We ran WC on a (11-20) film of Ba2AgSi (about 9 Å thick (on the ordered crystal's own axes)) and found that its computed band gap is 0.00 eV.

We ran r2SCAN+rVV10 on orthorhombic PtTe2 [Cmcm, no. 63] and found that its width of the hyperbolic frequency range is 0.67 eV and its interband ε_2 averaged over 800–2500 nm is 28.